First-principles data

Compound  Case  Functional  Remark  Lattice thermal conductivity along the b axis at room temperature (BTE, r2SCAN+U) with the atomic mass of one element modified [W/mK]  Lattice thermal conductivity along the c axis at room temperature (BTE, r2SCAN+U, one element's mass altered) [W/mK]
antipovite (Cu5O2(PO4)2)  temperature: 300, mass of: P, mass: 74.9  Boltzmann equation in r²SCAN+U, with P's mass set to 74.9  without scattering by spins  1.66  1.53